We ran r²SCAN+rVV10 shifted to the HSE06 gap on Ba₃AsN (C2/m) and found that its computed onset above band gap is 0.28 eV, its onset of direct absorption at 10 per μm is 2.20 eV, its direct absorption at 589 nm is 7.6 per μm and its efficiency of an ideal solar cell 0.5 μm thick by direct absorption is 23.4 %.

We ran r2SCAN on Co₈Si (I4/mmm) and found that its absorption of a small sphere in water (400 to 700 nm) is 15 μm²/μm³ and its absorption of a small sphere in water (700 to 1350 nm) is 3.8 μm²/μm³.